DFT results

At the PET-OMAD-S (machine-learned potential) level, tetragonal Ca$_{2}$Ba$_{2}$As$_{2}$O [I4/mmm] shows a cell volume (Z = 2) of 366.1 Å³ and a volume per atom of 26.15 Å³. According to PBE, orthorhombic TiOF [Pmmn] has a unit cell volume of 78.90 Å³, a number of formula units Z of 2 and a volume per atom of 13.15 Å³. At the PET-MAD (a learned potential that was trained on r2SCAN), at its own relaxed structure and not DFT's level, antifluorite Li$_{2}$S shows a unit cell volume of 184.2 Å³ and a number of formula units Z of 4. According to PBEsol, orthorhombic SnCs$_{2}$GeBrCl$_{5}$ [Pmmm] has a unit cell volume of 316.4 Å³ and a number of formula units Z of 1. According to SG4, cubic RhRuHf$_{2}$ [Fm-3m] has a volume of the unit cell (16 atoms) of 266.0 Å³. According to rVV10+SOC, rhombohedral UNaO$_{4}$ [R-3m] has a cell volume (hexagonal axes, 18 atoms) of 242.9 Å³. According to PBEsol, Ce2Co2TiGeH2 [P4mm] has a unit cell volume of 115.2 Å³ and a number of formula units Z of 1. At the PBE level, tetragonal Al$_{8}$V$_{4}$La [I4/mmm] shows a volume of the conventional unit cell (26 atoms) of 443.8 Å³ and a volume per atom of 17.07 Å³. According to PET-MAD-S 1.6+D3(BJ) (machine-learned potential), cubic PtZrSi [F-43m] has a cell volume (12 atoms) of 224.9 Å³. According to r²SCAN, cubic ZrHfSr$_{2}$O$_{6}$ [Fm-3m] has a unit-cell volume of 564.7 Å³ and a number of atoms in the cell of 40. At the MACE-MPA-0 (machine-learned potential) level, rhombohedral GaSc$_{3}$Se$_{3}$S$_{3}$ [R3] shows a cell volume (hexagonal axes, 30 atoms) of 667.3 Å³. According to PBEsol, hexagonal Co$_{2}$Si [P6$_{3}$/mmc] has a cell volume of 61.85 Å³ and a number of atoms in the cell of 6. At the HSE06 level, cubic AgPt [Pm-3m] shows a unit cell volume of 32.67 Å³ and a number of atoms in the cell of 2. According to EAM (force field), orthorhombic NiFe$_{5}$ [Cmmm] has a volume of the conventional unit cell of 136.6 Å³, a number of formula units Z of 2 and a volume per atom of 11.38 Å³. At the vdW-DF3-opt2 level, monoclinic BiCaTe$_{3}$ [C2/m] shows a unit cell volume of 799.7 Å³ and a number of formula units Z of 4. At the HSE06 level, cubic AlCoPtMn [F-43m] shows a unit cell volume of 217.9 Å³ and a number of atoms in the cell of 16. According to r2SCAN+rVV10, trigonal ScAgP$_{2}$Se$_{6}$ [P-31c] has a unit cell volume of 485.8 Å³ and a number of formula units Z of 2. At the PBEsol level, orthorhombic SnAu$_{2}$BaS$_{4}$ [I222] shows a unit cell volume of 406.5 Å³ and a number of atoms in the cell of 16. According to PBEsol, tetragonal VNi$_{2}$AgS$_{4}$ [P-42m] has a unit-cell volume of 157.1 Å³ and a number of formula units Z of 1. According to LDA, W2RuCo5 [Amm2] has a conventional cell volume (Z = 2) of 182.6 Å³. According to r²SCAN, cubic Bi$_{4}$Cu$_{3}$La$_{3}$ [I-43d] has a unit cell volume (Z = 4) of 1025 Å³. According to optPBE-vdW, monoclinic Sn$_{2}$Se$_{3}$ [C2/m] has a conventional cell volume of 274.8 Å³ and a number of formula units Z of 2. According to r²SCAN, orthorhombic FeMnTa [Imma] has a volume of the conventional unit cell of 163.0 Å³ and a number of atoms in the cell of 12. At the PET-MAD-S 1.6 (machine-learned potential) level, orthorhombic PdTiSi$_{2}$ [Pmn2$_{1}$] shows a volume of the conventional unit cell (Z = 2) of 114.0 Å³. At the HSE06 level, orthorhombic TaBi$_{3}$O$_{7}$ [C222$_{1}$] shows a cell volume of 653.0 Å³ and a number of formula units Z of 4. According to PBE, orthorhombic CsPbSnBr5 [Fmmm] has a cell volume V of 2381 Å³ and a number of atoms in the cell of 64. At the SevenNet-0+D3(BJ) (machine-learned potential) level, orthorhombic Hf$_{2}$N$_{2}$Se [Immm] shows a volume of the conventional unit cell (10 atoms) of 172.8 Å³ and a volume per atom of 17.28 Å³. According to HSE06, tetragonal Cu$_{2}$Ag$_{4}$Ni [I4/mmm] has a cell volume V of 227.2 Å³, a number of atoms in the cell of 14 and a volume per atom of 16.23 Å³. At the PBEsol level, triclinic PbMgTeSe [P-1] shows a unit-cell volume of 215.0 Å³ and a number of formula units Z of 2. According to PBEsol, orthorhombic PtTiSi [Pnma] has a cell volume V of 174.5 Å³ and a number of atoms in the cell of 12. At the PET-MAD-S 1.6 (machine-learned potential) level, Sc5CuZn4 [P4/mmm] shows a unit cell volume of 183.0 Å³ and a number of formula units Z of 1. According to PBEsol, monoclinic Nb$_{2}$Mg$_{3}$O$_{8}$ [C2/m] has a cell volume V of 305.5 Å³ and a number of formula units Z of 2.